At the r²SCAN+rVV10 level, FrI2F (space group P4/mmm) shows a VB1–VB2 splitting of 0.19 eV.

According to DFT (r2SCAN), NbO2F (space group Imma) has a VB1–VB2 splitting of 0.00 eV.

At the DFT (r2SCAN) level, Na2Nb3Cl9 (space group C2/m) shows a VB1–VB2 splitting of 0.92 eV.

According to r²SCAN+rVV10, C8H6FNO (space group P2_1) has a VB1–VB2 splitting of 0.00 eV.

At the DFT (r2SCAN) level, Tl2U2O7 (space group C2/m) shows a VB1–VB2 splitting of 0.55 eV.

At the r²SCAN+rVV10 level, ZnRh2Te4 (space group Fd-3m) shows a VB1–VB2 splitting of 0.00 eV.

At the r²SCAN+rVV10 level, NH4ZnBr3 (space group P1) shows a VB1–VB2 splitting of 0.05 eV.

According to DFT (r2SCAN), Ca6N3H2Br (space group P-3m1) has a VB1–VB2 splitting of 0.00 eV.

According to r²SCAN+rVV10, GaGeSe3 (space group P-31m) has a VB1–VB2 splitting of 0.16 eV.

At the DFT (r2SCAN) level, Mg30CdZnO32 (space group P4/mmm) shows a VB1–VB2 splitting of 0.42 eV.

At the r²SCAN+rVV10 level, Rb2TlSb (space group P2_1/m) shows a VB1–VB2 splitting of 0.02 eV.

According to DFT (r2SCAN), Ba3Al3N5 (space group P-1) has a VB1–VB2 splitting of 0.06 eV.

At the r²SCAN+rVV10 level, C7H4ClFO (space group P21/c) shows a VB1–VB2 splitting of 0.00 eV.

According to DFT (r2SCAN), Li6WO6 (space group R-3) has a VB1–VB2 splitting of 0.06 eV.

At the DFT (r2SCAN) level, Sr3Sc2Si3O12 (space group Ia-3d) shows a VB1–VB2 splitting of 0.00 eV.

At the r²SCAN+rVV10 level, Tl4InI5 (space group I4/m) shows a VB1–VB2 splitting of 0.57 eV.

At the r²SCAN+rVV10 level, Rb2Li2CeSe4 (space group C2/m) shows a VB1–VB2 splitting of 0.04 eV.

At the r²SCAN+rVV10 level, Zn(IO3)2·2H2O (space group P-1) shows a VB1–VB2 splitting of 0.01 eV.

According to DFT (r2SCAN), Cu2HgO (space group I4_1/amd) has a VB1–VB2 splitting of 0.00 eV.

According to r²SCAN+rVV10, SrGa2I6 (space group R3) has a VB1–VB2 splitting of 0.57 eV.

At the DFT (r2SCAN) level, Ba3In2O5Cl2 (space group I4/mmm) shows a VB1–VB2 splitting of 0.00 eV.

At the r²SCAN+rVV10 level, C20H22N2O10S2Zn (space group C2/m) shows a VB1–VB2 splitting of 0.45 eV.

According to r²SCAN+rVV10, CsNaHfS3 (space group Cmcm) has a VB1–VB2 splitting of 0.14 eV.

At the r²SCAN+rVV10 level, C17H15ClO2S (space group P-1) shows a VB1–VB2 splitting of 0.07 eV.

At the DFT (r2SCAN) level, Y2TeO6 (space group P321) shows a VB1–VB2 splitting of 0.02 eV.

At the DFT (r2SCAN) level, RbPaO2S (space group P4mm) shows a VB1–VB2 splitting of 0.00 eV.

At the DFT (r2SCAN) level, Na2Er2O(BO3)2 (space group P2_1/c) shows a VB1–VB2 splitting of 0.00 eV.

According to DFT (r2SCAN), K2LaNpO6 (space group Fm-3m) has a VB1–VB2 splitting of 0.00 eV.

At the DFT (r2SCAN) level, CaAgF5 (space group P-1) shows a VB1–VB2 splitting of 0.13 eV.

At the DFT (r2SCAN) level, Ba2YBiO6 (space group R-3) shows a VB1–VB2 splitting of 0.00 eV.

According to DFT (r2SCAN), KBeInF6 (space group P2_1/m) has a VB1–VB2 splitting of 0.00 eV.

According to DFT (r2SCAN), SrCa2CdF8 (space group Pmmm) has a VB1–VB2 splitting of 0.00 eV.